Computed values

[r2SCAN] Zn4Ni15Cr (P4/mmm, No. 123): Cr 3d PDOS per atom integrated over occupied states = 5.1, mean energy of the filled chromium 3d states measured from the Fermi level = -2.59 eV, Ni 3d PDOS per atom integrated over occupied states = 8.9, mean energy of the filled nickel 3d states measured from the Fermi level = -1.96 eV, Zn 3d PDOS per atom integrated over occupied states = 10, mean energy of the filled zinc 3d states measured from the Fermi level = -7.27 eV
[r2SCAN] Al3Mg4 (P6_3/m, No. 176): Al 3p PDOS per atom integrated over occupied states = 2.8, mean energy of the filled aluminum 3p states measured from the Fermi level = -3.28 eV
[r2SCAN] Am2NpN4 (Pbam, No. 55): Np 6d PDOS per atom integrated over occupied states = 1.8, mean energy of the filled neptunium 6d states measured from the Fermi level = -3.54 eV, Np 5f PDOS per atom integrated over occupied states = 3.8, mean energy of the filled neptunium 5f states measured from the Fermi level = -1.57 eV, Am 6d PDOS per atom integrated over occupied states = 1.4, mean energy of the filled americium 6d states measured from the Fermi level = -3.12 eV
[r2SCAN+rVV10] VTi2Te6 (C2/m, No. 12): Te 5p PDOS per atom integrated over occupied states = 4.3, mean energy of the filled tellurium 5p states measured from the Fermi level = -2.67 eV